Task: estimate the PBE result for rocksalt cadmium(II) telluride.
Answer: formation energy from the elements -0.28 eV per atom
As measured, CdTe (β, F-43m) has a formation enthalpy of -100 kJ/mol.

Task: estimate the r2SCAN+rVV10 result for defect chalcopyrite magnesium gallium selenide.
Answer: volume 25.1 A^3/atom

Task: estimate the r2SCAN+rVV10, for the best-conducting or the mean polarisation result for K2PtSn2 in Cmmm, #65.
Answer: lowest plasmon resonance energy (max-conductivity or avg. polarization) 9.49 eV

Task: estimate the r2SCAN+rVV10, averaged at 300 K result for Tl2Zn3SeS4 in R3m, #160.
Answer: average hole effective mass 1.05 m₀

Q: What does r2SCAN give for L11 PtCu in R-3m?
A: The volume is 13.6 A^3/atom.

Q: What does PET-MAD-S 1.6 (machine-learned potential) give for NaSrSb in P-62m?
A: The formation energy from the elements is -1.05 eV per atom.

Q: What does PBEsol on HSE06 bands+SOC give for B2PSb in R3m, #160 (+2% (0001) biaxial strain)?
A: The directionally averaged electron mobility at room temperature is 378.4 cm2/V·s, the mean μ_e in the strained plane at room temperature is 418.0 cm2/V·s and the electron mobility perpendicular to the strained plane at room temperature is 299.0 cm2/V·s.

Task: estimate the PBEsol result for A15 V3Ir.
Answer: frequency of the lowest Γ-point optical mode (negative values denote imaginary frequencies) 136.6 cm⁻¹, electron-phonon mass enhancement parameter λ 0.328 and electron mean free path at room temperature 5.615 nm

Task: estimate the HSE06 result for AlGeTe3 in P-1, #2.
Answer: calculated E_g (direct) 1.01 eV

Task: estimate the r2SCAN result for SrTc2N4 in Cmm2, #35.
Answer: volume 12.6 A^3/atom

Q: What does PBE0@PBE give for rutile tin(IV) oxide in P4_2/mnm, #136 (under 12 GPa pressure)?
A: The calculated VBM–CBM gap is 4.09 eV.
As measured, SnO2 (P42/mnm) has a band gap of 3.5 eV (n-type electrode).

Q: What does PBEsol give for ordered PdHg0.5Zn0.5 in I4/mmm, #139?
A: The mass per unit volume is 12.86 g cm⁻³ and the density of states at the Fermi energy is 0.23 per eV per atom.

Task: estimate the r2SCAN+D4 result for LiI3 in P-62c, #190.
Answer: mass per unit volume 4.23 g cm⁻³ and density of states at the Fermi energy 0.15 per eV per atom

Q: What does PBEsol give for L12 InPt3 in Pm-3m, #221?
A: The mass per unit volume is 18.26 g cm⁻³, the mean NN distance is 2.823 Å, the cell parameter a is 3.993 Å and the avg. NN distance at the In site (12 neighbors) is 2.823 Å.
Measurements on InPt3 (Pm-3m) find a density of 18.33 g/cm³ (yixunite) and a = 3.992 Å (L1_2).

Task: estimate the PBE result for rocksalt burnt lime.
Answer: VRH Poisson's ratio 0.215, polycrystalline longitudinal sound velocity 7.877 km/s, polycrystalline transverse sound velocity 4.744 km/s and Debye temperature Θ_D from the average sound velocity 646.6 K
In the lab, CaO (Fm-3m) shows a Poisson's ratio of 0.212 (rock salt, 298 K, Hill average of single-crystal constants, ultrasonic pulse), a longitudinal speed of sound of 8.155 km/s (rock salt, 298 K, Hill average of single-crystal constants, ultrasonic pulse), a transverse speed of sound of 4.92 km/s (rock salt, 298 K, Hill average of single-crystal constants, ultrasonic pulse) and a Debye temperature of 674.9 K (rock salt, 298 K, from elastic constants, Hill average, pulse ultrasonics).

Task: estimate the r2SCAN, from the optical spectrum result for HfRh2Zn in Fm-3m, #225.
Answer: plasma frequency ω_p of the free electrons 2.94 eV